Calculated properties

## PdSeO3 (P21/m), Pd vacancy, in equilibrium with the phases into which the crystal would decompose
r2SCAN+rVV10 with HSE06 band edges results
remark: further charges may be stable
E_form (EF at midgap): 1.75 eV

## tetragonal CaO₂(001)/orthorhombic Ca₂SiO₄(100) heterostructure
r2SCAN+rVV10 with HSE06 band edges results
valence band offset Ev(film) − Ev(substrate): 0.42 eV

## cubic Rb₃AuO(110) on a tetragonal Si₃Ge(112) [diamond structure (110)] substrate
r2SCAN+rVV10 results
work of separation W_sep: 0.561 J/m^2
shortest interatomic distance across the interface: 3.58 Å

## V5Ru6Ir (Immm)
r²SCAN results
interband part of Im ε(ω) at a photon energy of 3 eV: 37
interband part of Im ε(ω) at a photon energy of 5 eV: 10

## Pd₆Cu₃Ag₂ (R3̄m, #166)
r²SCAN results
atomic volume: 14 Å³ per atom

## FeRhCoSi (F4̄3m, #216), -2% uniaxial strain parallel to [001]
LDA results
calculated band gap: 0.0 eV

## YAgMgTe₃ (P2₁/m, #11), electrons in the conduction band
HSE06 + SOC results
Seebeck coefficient α for a doping density of 1e+18/cm³ at 900 K: -503 μV K⁻¹
Seebeck coefficient α for a doping density of 1e+19/cm³ at 900 K: -337 μV K⁻¹
Seebeck coefficient α for a doping density of 1e+20/cm³ at 900 K: -151 μV K⁻¹

## La₃Mg₇In₂ (R3̄m, #166)
r²SCAN results
La 5d orbital occupancy per atom: 2.6
La 5d-band center vs. EF (occupied states): -1.15 eV
La 4f orbital occupancy per atom: 0.1
La 4f-band center vs. EF (occupied states): -0.78 eV
In 5s orbital occupancy per atom: 1.5
In 5s-band center vs. EF (occupied states): -5.44 eV

## SrIn₂Se₄ (Fddd, #70)
r2SCAN+rVV10 results
r2SCAN Boltzmann-transport lattice thermal conductivity κl along the best-conducting direction at room temperature: 1.71 W m⁻¹ K⁻¹

## Sr₂MgIn₈ (P4/mmm, #123)
r²SCAN results
closest Mg–In contact distance: 2.96 Å
minimum In–In interatomic distance: 3.20 Å
closest Sr–In contact distance: 3.36 Å

## Ca₂Pd₃Ge (R3̄m, #166)
the RPA on formation and cohesion (on r2SCAN's orbitals) results
cohesive energy in the random-phase approximation: 3.72 eV/atom
E_f (RPA): -0.77 eV/atom

## CdSn3Ta2O9 (Cm)
G0W0 with spin-orbit coupling results
calculated band gap: 3.7 eV

## Zr3Ta2Ga2Si (Cmcm), (001) surface
r²SCAN results
WF: 3.6 eV

## ZrCuZn₃ (P2₁/m, #11)
r²SCAN results
hyperbolic bandwidth: 0.00 eV
average interband contribution to Im(ε) in the 800–2500 nm range: 46

## amorphous Ta₀.₇₂Ga₀.₁₇Hf₀.₁₁O₂.₂₇
r2SCAN+rVV10 results
remark: a learned potential made the glass
300 K min. thermal conductivity (Cahill-Pohl): 0.77 W m⁻¹ K⁻¹
high-temperature minimum thermal conductivity (Cahill model): 0.83 W m⁻¹ K⁻¹
longitudinal wave velocity: 4.05 km/s
transverse acoustic velocity: 2.22 km/s

## CuAlTeSe (I2₁2₁2₁, #24), electrons in the conduction band
HSE06 + SOC results
maximum S²σ/τ at room temperature: 1.7 ×10¹⁰ W/(m K² s)
maximum S²σ/τ at 600 K: 6.0 ×10¹⁰ W/(m K² s)
maximum S²σ/τ at 900 K: 16 ×10¹⁰ W/(m K² s)

## MgCrCl₄ (C2/c, #15)
r2SCAN+U+rVV10 results
magnetization M: 0.0 μ_B/atom

## barium oxychloride (P6₃mc, #186), electrons in the conduction band
HSE06 + SOC results
maximum S²σ/τ at room temperature: 5.7 ×10¹⁰ W/(m K² s)
maximum S²σ/τ at 600 K: 14 ×10¹⁰ W/(m K² s)
maximum S²σ/τ at 900 K: 22 ×10¹⁰ W/(m K² s)

## Al₆Si₅ (R3̄c, #167)
HSE06 results
calculated minimum direct band gap: 1.385 eV
directionally averaged hole effective mass (harmonic mean): 0.347 m_0

## Pa-3 RuSe2(100) on Fm-3m SrO(100)
r2SCAN+rVV10 with HSE06 band edges results
valence band offset Ev(film) − Ev(substrate): -0.20 eV
conduction band offset Ec(film) − Ec(substrate): -3.75 eV

## SrGeTeO₆ (P312, #149), Al-on-Ge substitution, at the allowed chemical potentials that minimize its formation energy
r2SCAN with HSE06 band edges results
remark: further charges may be stable
formation energy at the VBM for charge state 0: 1.15 eV
formation energy at the VBM for charge state -1: 3.04 eV

## Ba₃MgO₄ (Cmmm, #65)
PBEsol+D3 results
softest optical mode frequency at q = 0 (negative if unstable): -182.5 cm^-1

## NaPrP₂S₆ (P2₁/c, #14)
r²SCAN results
electron effective mass along b: 2.3 m_0
electron effective mass along a direction 11° from [101̄]: 3.2 m_0
electron effective mass along a direction 14° from [101]: 6.5 m_0

## NaAg3ZrTe4 (P-43m)
r2SCAN+rVV10 shifted to the HSE06 gap results
long-wavelength index of refraction: 2.58
ε∞: 6.67
refractive index n (λ = 589 nm): 2.89
photon energy hν at the 1 per micron onset of direct absorption: 2.81 eV
calculated onset–gap separation (E_onset − E_gap): 0.48 eV
photon energy hν at the 10 per micron onset of direct absorption: 2.86 eV